First-principles data

## ZrTa5 (space group Cmmm)
SevenNet-0 (machine-learned potential) results
unit cell volume (12 atoms): 227.6 Å³

## CoCuAl2 (space group Cmme)
PET-OMat-S (machine-learned potential) results
unit cell volume (16 atoms): 200.3 Å³
volume per atom: 12.52 Å³